HSE gives Mg2CdHgSe4 (Pm) (on the lattice of Mg2CdHgTe4) (remark: without LO-TO splitting) a highest phonon wavenumber at q = 0 (without LO–TO splitting) of 276 cm⁻¹.

PET-OMat-S (machine-learned potential) gives CuIn4Sb4S (R3m) (in the CdIn4Sb4S lattice) (remark: without LO-TO splitting) a highest phonon wavenumber at q = 0 (without LO–TO splitting) of 268 cm⁻¹.

GGA-PBEsol predicts that Na4AuCl3 (Pm-3m) (remark: doubtful: two programs disagree under PBEsol; without LO-TO splitting) has a highest phonon wavenumber at q = 0 (without LO–TO splitting) of 199 cm⁻¹.

r2SCAN+rVV10 gives Ba3Sb2 (P-3m1) (remark: without LO-TO splitting) a highest phonon wavenumber at q = 0 (without LO–TO splitting) of 115 cm⁻¹.

r²SCAN predicts that ordered Ba0.375Sr0.625TiO3 (P4/mmm) (remark: has imaginary modes; without LO-TO splitting) has a highest phonon wavenumber at q = 0 (without LO–TO splitting) of 810 cm⁻¹.

r2SCAN+U gives Na2CrH2F8 (C2/m) (remark: without LO-TO splitting) a highest phonon wavenumber at q = 0 (without LO–TO splitting) of 3201 cm⁻¹.

HSEsol gives ScPt6Zn (P4/mmm) (remark: without LO-TO splitting) a highest phonon wavenumber at q = 0 (without LO–TO splitting) of 265 cm⁻¹.

r²SCAN predicts that ordered In0.25Ga0.75P0.75Sb0.25 (Pm) ([010]–[100] shear strain: +2.25%) (remark: without LO-TO splitting) has a highest phonon wavenumber at q = 0 (without LO–TO splitting) of 346 cm⁻¹.